DFT results

r²SCAN+U gives Li4Fe3CrO8 (Pmma) a V/N of 9.0 Å³/atom.

r²SCAN gives Mn1 Mo1 Nb6 (Cmmm, No. 65) a lattice parameter along the a axis of 6.397 angstrom, a lattice parameter b of 13.06 angstrom, a unit-cell edge length c of 3.203 angstrom, a D_calc of 8.791 g/cm³, an average nearest-neighbor distance of 2.751 angstrom and an average distance from Nb to its 14 nearest neighbors of 2.986 angstrom.

HSE predicts that V(S) in In1 S6 Sc1 Y2 (R3, No. 146) (Wyckoff position 9b at (0.04, 0.68, 0.27)) (remark: further charges may be stable) has a (+2/0) level relative to the valence band maximum of 1.67 eV and a (+2/0) level's depth below the conduction band minimum of 0.97 eV.

r²SCAN+rVV10 gives the (001) surface of TeSe2 (C2/m) (ending in half a plane of Te over Se) an isotropic surface stress f (tensile positive) of -0.4 N/m.

r²SCAN predicts that Li1 O12 P4 Sm1 (C2/c, No. 15) has an EFG V_zz (Li) of -0.146 ×10²¹ V/m², a η_Q(Li) of 0.30, a modulus of the lithium nuclear quadrupole coupling e²Qq/h of 0.141 MHz and a maximum lithium nuclear quadrupole resonance (NQR) frequency of 0.071 MHz.

r²SCAN+rVV10 shifted to the HSE06 gap gives K2 Sb1 Se4 Y1 (P2/m, No. 10) a zero-frequency electronic refractive index of 2.71, an optical permittivity ε_opt of 7.33, a refractive index at 589 nm of 3.14, a Δn(λ → ∞) of 0.299, a birefringence at 589 nm of 0.594 and a direct absorption edge (α = 1 μm⁻¹) of 2.16 eV.

r²SCAN+rVV10 with HSE06 band edges predicts that the Sb (0001)–La-terminated X1 oxyorthosilicate-type La₂SiO₅ (010) interface has an electron injection barrier of 2.96 eV.

WC gives Ba1 O8 Sr1 W2 (I-4m2, No. 119) a V/N of 18.0 Å³/atom.